DFT results

YIrSi (space group P4/nmm) by r2SCAN meta-GGA → yttrium 4d density of states at the Fermi energy per eV per yttrium atom 0.58, iridium 5d density of states at the Fermi energy per eV per iridium atom 0.16, silicon 3p density of states at the Fermi energy per eV per silicon atom 0.21
HfNiAl2 (space group P4/mmm) by r2SCAN meta-GGA → hafnium 5d density of states at the Fermi energy per eV per hafnium atom 0.70, nickel 3d density of states at the Fermi energy per eV per nickel atom 0.33, aluminum 3p density of states at the Fermi energy per eV per aluminum atom 0.18
HfAs2 (hafnium diarsenide) (space group P4/nmm) by r2SCAN meta-GGA → hafnium 5d density of states at the Fermi energy per eV per hafnium atom 0.33, arsenic 4s density of states at the Fermi energy per eV per arsenic atom 0.034, arsenic 4p density of states at the Fermi energy per eV per arsenic atom 0.29
Yb4MgPd (space group F-43m) by r2SCAN meta-GGA → ytterbium 5d density of states at the Fermi energy per eV per ytterbium atom 0.79, ytterbium 4f density of states at the Fermi energy per eV per ytterbium atom 0.53, palladium 4d density of states at the Fermi energy per eV per palladium atom 0.11
LaIrPdAs2 (space group P4/nmm) by r2SCAN meta-GGA → lanthanum 5d density of states at the Fermi energy per eV per lanthanum atom 0.36, lanthanum 4f density of states at the Fermi energy per eV per lanthanum atom 0.093, iridium 5d density of states at the Fermi energy per eV per iridium atom 0.35, palladium 4d density of states at the Fermi energy per eV per palladium atom 0.32, arsenic 4s density of states at the Fermi energy per eV per arsenic atom 0.043, arsenic 4p density of states at the Fermi energy per eV per arsenic atom 0.28
Sc2TaRu3 (space group Cmmm) by r2SCAN meta-GGA → scandium 3d density of states at the Fermi energy per eV per scandium atom 0.19, tantalum 5d density of states at the Fermi energy per eV per tantalum atom 0.19, ruthenium 4d density of states at the Fermi energy per eV per ruthenium atom 0.18
Ta2VPt (space group Ama2) by r2SCAN meta-GGA → tantalum 5d density of states at the Fermi energy per eV per tantalum atom 0.68, vanadium 3d density of states at the Fermi energy per eV per vanadium atom 1.23, platinum 5d density of states at the Fermi energy per eV per platinum atom 0.34
Hf2Ti3Zn3 (space group Pmmm) by r2SCAN meta-GGA → hafnium 5d density of states at the Fermi energy per eV per hafnium atom 0.78, titanium 3d density of states at the Fermi energy per eV per titanium atom 0.81, zinc 3d density of states at the Fermi energy per eV per zinc atom 0.014
Sr6Ag3N (space group P2_1/c) by r2SCAN meta-GGA → strontium 4d density of states at the Fermi energy per eV per strontium atom 0.48, silver 4d density of states at the Fermi energy per eV per silver atom 0.014, nitrogen 2p density of states at the Fermi energy per eV per nitrogen atom 0.15
ZrV14W (space group Cmmm) by r2SCAN meta-GGA → zirconium 4d density of states at the Fermi energy per eV per zirconium atom 0.74, vanadium 3d density of states at the Fermi energy per eV per vanadium atom 1.05, tungsten 5d density of states at the Fermi energy per eV per tungsten atom 0.55
Nb4GeC3 (space group P6_3/mmc) by r2SCAN meta-GGA → niobium 4d density of states at the Fermi energy per eV per niobium atom 0.56, germanium 4s density of states at the Fermi energy per eV per germanium atom 0.073, germanium 4p density of states at the Fermi energy per eV per germanium atom 0.41, carbon 2p density of states at the Fermi energy per eV per carbon atom 0.14
Ca3Pd4Sn4 (space group Immm) by r2SCAN meta-GGA → calcium 3d density of states at the Fermi energy per eV per calcium atom 0.33, palladium 4d density of states at the Fermi energy per eV per palladium atom 0.27, tin 5s density of states at the Fermi energy per eV per tin atom 0.035, tin 5p density of states at the Fermi energy per eV per tin atom 0.62
Ba3RhPd (space group P2_1/m) by r2SCAN meta-GGA → barium 5d density of states at the Fermi energy per eV per barium atom 0.52, rhodium 4d density of states at the Fermi energy per eV per rhodium atom 0.56, palladium 4d density of states at the Fermi energy per eV per palladium atom 0.068
Pt5SnP (space group P4/mmm) by r2SCAN meta-GGA → platinum 5d density of states at the Fermi energy per eV per platinum atom 0.26, tin 5s density of states at the Fermi energy per eV per tin atom 0.052, tin 5p density of states at the Fermi energy per eV per tin atom 0.36, phosphorus 3p density of states at the Fermi energy per eV per phosphorus atom 0.16
FeNi6Pd2 (space group C2/m) by r2SCAN meta-GGA → iron 3d density of states at the Fermi energy per eV per iron atom 0.35, nickel 3d density of states at the Fermi energy per eV per nickel atom 0.84, palladium 4d density of states at the Fermi energy per eV per palladium atom 0.32
Sr3PdGa3 (space group C2/m) by r2SCAN meta-GGA → strontium 4d density of states at the Fermi energy per eV per strontium atom 0.57, palladium 4d density of states at the Fermi energy per eV per palladium atom 0.21, gallium 4s density of states at the Fermi energy per eV per gallium atom 0.028, gallium 4p density of states at the Fermi energy per eV per gallium atom 1.02